DFT results

According to GGA-PBEsol, PdCo2Si4 (No. 166) has a formation energy of -0.52 eV per atom.
At the r²SCAN level, KMnP (No. 129) shows a quadrupole coupling size (Mn) of 22.6 MHz, a highest NQR line (Mn) of 6.79 MHz, a field gradient Vzz (P) of -0.07 ×10²¹ V/m² and a field gradient's asymmetry (P) of 0.00.
According to r²SCAN+rVV10, FeAl6(001) on top of hexagonal MoS2(0001) has a shortest distance across of 2.42 Å and an interface dipole of -0.507 eV.
At the GGA-PBEsol level, Zr2InAl (No. 65) shows a lowest optical phonon at the zone centre (negative if imaginary) of 58.69 cm⁻¹, an electron-phonon coupling constant λ of 0.512 and an electrons' mean free path at 300 K of 5.399 nm.
At the r²SCAN level, ZnBeSe2 (No. 31) (remark: without LO-TO splitting) shows a highest zone-center phonon frequency of 535 cm⁻¹.
According to r²SCAN, ScMgPd (Cmcm) has a bulk modulus of 88 GPa.
At the r²SCAN+U level, Gd2Mo4O15 (No. 2) shows a bulk modulus of 63 GPa.
At the GGA-PBEsol level, La2Ag3In (No. 8) shows a bulk modulus of 65 GPa.
According to r²SCAN, Ti3MoC4 (I4/mmm) has a volume of 10.1 Å³ per atom.
According to r²SCAN, Ca4Zn3F14 (No. 189) (remark: signs depend on the cell's orientation) has an electrons' part of the Pockels coefficient (r11) of -0.13 pm/V.
According to r²SCAN, MnPd15Zn4 (No. 123) has a magnetisation of 0.21 T and a spin polarisation at Fermi level of -11 %.
At the PET-OMat-S+D3(BJ) (machine-learned potential) level, InAl2Se3 (No. 12) shows a lowest optical phonon at the zone centre (negative if imaginary) of 46.75 cm⁻¹.
According to r²SCAN, Eu2PdZn (Pmc21) has a states at the Fermi level of 0.64 per eV per atom.
According to LDA, the (110) surface of Hf2ZnIn (No. 123) (8.5 Å thick film) has a calculated band gap of 0.00 eV.
At the GGA-PBEsol level, Fe (Fm-3m) (+1.2% shear strain between [001] and [110]) shows a mean distance to the nearest neighbour of 2.396 Å, a shortest distance from Fe to its first shell of neighbours of 2.396 Å and a longest distance from Fe to its first shell of neighbours of 2.417 Å.
According to r²SCAN+rVV10 with HSE06 band edges, a substitutional B impurity at the Sn site in Ga4SnSb2Se (No. 121) (optimal growth conditions for forming the defect) has a formation energy with Fermi level at valence band top (charge 0) of 1.50 eV and a formation energy with Fermi level at valence band top (charge -1) of 1.52 eV.
According to HSE, Rb2SnZn2Te4 (No. 12) has a lowest optical phonon at the zone centre (negative if imaginary) of 39.78 cm⁻¹.
At the r²SCAN level, La2Pd4GeAs3 (No. 115) shows a colour CIELAB (L*) of 74, a colour CIELAB (a*) of -2, a colour CIELAB (b*) of 3 and a colour CIELAB (C*) of 4.
At the r²SCAN+rVV10 level, magnesium thiogallate (MgGa2S4) (No. 164) shows a bulk modulus of 43 GPa.
At the the RPA on formation and cohesion (on r²SCAN's orbitals) level, Al2(PO4)(OH)3 (No. 12) shows a cohesive energy by the RPA of 4.98 eV per atom and a formation energy by the RPA of -2.37 eV per atom.
At the GGA-PBEsol level, 36H-silicon carbide shows a mean electron effective mass of 0.50 electron masses. When SiC (α, P63mc) is measured, the electron mass is 0.6 m_e (averaged effective mass).
At the PBEsol on HSE06 bands with spin–orbit coupling level, AuSbO4 (No. 82) shows an electron mobility at 300 K (mean over directions) of 67.88 cm²/(V s), an electron mobility at 300 K (in the basal plane) of 77.80 cm²/(V s) and an electron mobility at 300 K (along c) of 48.04 cm²/(V s).
According to HISS, TbNiBi (F-43m) has a calculated band gap of 0.25 eV.
According to HSE, K2NaTiF6 (Immm) has a calculated band gap of 3.23 eV.
According to MACE-MPA-0 (machine-learned potential), PbBeZn2Se4 (No. 156) has a volume of 25.3 Å³ per atom.
At the r²SCAN level, the (001) surface of Zr2Ti2N3 (C2/m) shows a work function of 3.54 eV.
According to LDA+U, Pb2MnWO6 (C2/m) (spins up-up-down) has a net magnetic moment of 0.17 μB per atom.
According to r²SCAN+U, BiCo2F9 (C2) has a bulk over shear modulus of 1.21, a longitudinal sound speed of 3.17 km/s, a transverse sound speed of 1.98 km/s, a mean sound speed of 2.18 km/s, a Debye temperature of 272 K and a minimum lattice thermal conductivity of 0.69 W/(m K).
According to HSE, NaCoZrSe3 (No. 11) has a calculated band gap of 0.89 eV.
At the SG4 level, Ba2ScO3F (No. 129) (uniaxially strained by -2.4% along [001]) shows an energy relative to the unstrained cell of 3.414 meV/atom and a uniaxial stress, positive in tension of -2.691 GPa.
At the HSE level, BaCl2F8 (No. 82) shows a calculated band gap of 5.49 eV.
According to r²SCAN with HSE06 band edges, a substitutional Ca impurity at the Dy site in dysprosium iodate (Dy(IO3)3) (No. 14) has an emission width at 300 K (electron capture at charge 0) of 0.75 eV.